{"compound": "Ca3P2F", "space_group": "C2/c, #15", "method": "r2SCAN meta-GGA", "bulk modulus B0 [GPa]": 46}
{"compound": "TaRhZn2", "space_group": "Cmm2", "method": "PET-MAD-S 1.6 (machine-learned potential)", "remark": "doubtful: it relaxed to a cell whose proportions differ from the given one's by over 8%", "bulk modulus B0 [GPa]": 136}
{"compound": "La2PdSn3", "space_group": "Pmm2, #25", "method": "r2SCAN meta-GGA", "ε″ (interband, 0.5 eV)": 37, "ε″ (interband, 0.75 eV)": 35, "ε″ (interband, 1 eV)": 28, "ε″ (interband, 1.25 eV)": 33, "ε″ (interband, 1.5 eV)": 25, "ε″ (interband, 2 eV)": 19}
{"compound": "Y3Mg3Ag2Zn", "space_group": "P-62m, #189", "method": "r2SCAN meta-GGA", "volume-specific absorption cross-section σ_abs/V of a small sphere in H₂O (400–700 nm) [μm²/μm³]": 23, "volume-specific absorption cross-section σ_abs/V of a small sphere in H₂O (700–1350 nm) [μm²/μm³]": 5.1}
{"compound": "Cu2In", "space_group": "Cmcm", "method": "HSE06 hybrid DFT", "lowest ω_opt(Γ) (< 0 if imaginary) [cm⁻¹]": 76.22}
{"compound": "Zn3InGaO6", "space_group": "R3m, #160", "method": "r2SCAN meta-GGA", "ab-plane hole mass [m0]": 1.5}
{"compound": "CaPt3Ga6", "space_group": "P2_1/m, #11", "method": "r2SCAN meta-GGA", "plasma frequency [eV]": 4.24, "RMS Fermi velocity [×10⁵ m/s]": 5.59, "ρ0 × λ [×10⁻¹⁶ Ω m²]": 17.0, "minimum unscreened plasma frequency [eV]": 2.48, "maximum Drude plasma frequency [eV]": 5.95, "figure of merit ρλ along the optimal transport axis [×10⁻¹⁶ Ω m²]": 8.96}
{"compound": "KYCrCl6", "space_group": "C2/c", "method": "r2SCAN+U+rVV10", "electron density-of-states effective mass [m0]": 11, "conduction-band effective DOS at room temperature [cm^-3]": 9.6e+20, "separation between the lowest conduction band and the next one of the same spin [eV]": 0.00, "exchange splitting between the conduction band minima of the two spin channels [eV]": 1.48, "density-of-states mass md* for holes [m0]": 12, "valence-band effective DOS at room temperature [cm^-3]": 1e+21}
{"compound": "Mg2VRh5B2", "space_group": "P4/mbm, #127", "method": "r2SCAN meta-GGA", "calculated band gap Eg [eV]": 0.0}
{"compound": "Sc8CoAu2", "space_group": "C2/m, #12", "method": "r2SCAN meta-GGA", "elastic stiffness C11 [GPa]": 125, "elastic stiffness C12 [GPa]": 44.5, "elastic stiffness C13 [GPa]": 49.6, "elastic stiffness C22 [GPa]": 144, "elastic stiffness C23 [GPa]": 52.5, "elastic stiffness C33 [GPa]": 126}
{"compound": "YRh3Sn2", "space_group": "P6mm", "method": "r2SCAN meta-GGA", "bulk modulus B0 [GPa]": 134}
{"compound": "Ti3Nb3B4", "space_group": "Amm2, #38", "method": "r2SCAN meta-GGA", "NN B–B separation [Å]": 1.80, "Ti–B nearest-neighbor distance [Å]": 2.41, "Nb–B nearest-neighbor distance [Å]": 2.42}
{"compound": "Y3CuZn2", "space_group": "P4/mmm, #123", "system": "(101) face, 13.2 Å film", "method": "HSE12", "calculated band gap Eg [eV]": 0.0}
{"compound": "sillenite Bi12AlO20", "method": "r2SCAN meta-GGA", "ε″ (interband, 0.5 eV)": 1.5, "ε″ (interband, 0.75 eV)": 0.72, "ε″ (interband, 1 eV)": 0.19, "ε″ (interband, 1.25 eV)": 0.74, "ε″ (interband, 1.5 eV)": 0.94, "ε″ (interband, 2 eV)": 0.33}
{"compound": "C14H16N6NiO4S2", "space_group": "P-1", "method": "r2SCAN+rVV10", "ratio of bulk to shear moduli (K/G)": 1.94, "compressional wave velocity [km s⁻¹]": 3.88, "shear-wave speed cs [km s⁻¹]": 2.15, "mean sound velocity vm [km s⁻¹]": 2.39, "T_Debye [K]": 328, "minimum lattice thermal conductivity [W/m-K]": 0.97}
{"compound": "fluorite-type SrCl2", "space_group": "Fm-3m", "system": "+1.2% biaxial strain in the (111) plane", "method": "G0W0+BSE", "binding energy of the first direct exciton [eV]": 0.786, "refractive index at 589 nm including excitonic effects": 1.784, "experiment": "unstrained SrCl2 (Fm-3m): refractive index = 1.6"}